{"compound": "KGaSnS4", "space_group": "I-4", "method": "r2SCAN", "lowest optical-branch frequency at the BZ center (negative for an imaginary mode) [cm⁻¹]": 71.92, "mean clamped-ion dielectric constant": 4.405, "directionally averaged long-wavelength refractive index": 2.099, "ne − no": -0.052}
{"compound": "NbVO4", "space_group": "Cmm2", "method": "r2SCAN+U", "magnitude of e²qQ/h at the V site [MHz]": 10.4, "highest V NQR frequency [MHz]": 2.21}
{"compound": "β-SnS", "method": "HSE06+D3", "total magnetic moment per atom [μB/atom]": 0.0}
{"compound": "ordered AlSb0.75As0.25", "space_group": "P-43m", "system": "p-type carriers", "method": "HSE06 + SOC", "maximum power factor divided by relaxation time at 600 K with a Seebeck coefficient magnitude of at least 100 μV/K [×10¹⁰ W/(m K² s)]": 18, "maximum power factor divided by relaxation time at 900 K with a Seebeck coefficient magnitude of at least 100 μV/K [×10¹⁰ W/(m K² s)]": 39}
{"compound": "GdMnSi", "space_group": "P4/nmm", "method": "r2SCAN", "total magnetic moment per atom [μB/atom]": 2.6, "experiment": "saturation moment per atom 1.7 μB (PbFCl type, 77 K, magnetisation)"}
{"compound": "Pb16Zn4Ti3GeNb8O48", "space_group": "Cm", "method": "r2SCAN", "mass density [g/cm^3]": 8.13, "ΔE vs. competing phases [meV atom⁻¹]": 37, "atomisation energy per atom [eV atom⁻¹]": 5.34}
{"compound": "Ba4Pd4In", "space_group": "P4_2/n", "method": "r2SCAN", "average QTAIM charge of Ba [e]": 1.14, "average QTAIM charge of Pd [e]": -1.16, "average QTAIM charge of In [e]": 0.07}
{"compound": "SnICl", "space_group": "Pnma", "method": "r2SCAN+rVV10", "second-order elastic constant C11 [GPa]": 25.9, "second-order elastic constant C12 [GPa]": 10.2, "second-order elastic constant C13 [GPa]": 5.0, "second-order elastic constant C22 [GPa]": 40.6, "second-order elastic constant C23 [GPa]": 16.3, "second-order elastic constant C33 [GPa]": 25.3}
{"compound": "AgZnF5", "space_group": "P-1", "method": "r2SCAN", "remark": "without LO-TO splitting", "top zone-centre optical mode [cm⁻¹]": 590}
{"compound": "Al7BN8", "space_group": "Cm", "system": "self-trapped hole", "method": "r2SCAN", "remark": "no self-trapped carrier was found", "self-trapping energy EST [eV]": 0.00}
{"compound": "cubic ZrO2(111) on a MgS(100) substrate", "method": "r2SCAN+rVV10", "interfacial work of separation [J m⁻²]": 0.58, "shortest interatomic distance across the interface [Å]": 2.02, "interface dipole (ID) [eV]": -0.02}
{"compound": "Ba6Bi2PTe", "space_group": "P2_1/c", "method": "r2SCAN+rVV10", "zz component of the Bi electric-field-gradient tensor in its principal axis system [×10²¹ V/m²]": -14.2, "ηQ(Bi)": 0.88, "magnitude of e²qQ/h at the Bi site [MHz]": 145, "highest Bi NQR frequency [MHz]": 22.6, "zz component of the P electric-field-gradient tensor in its principal axis system [×10²¹ V/m²]": 1.34, "ηQ(P)": 0.89}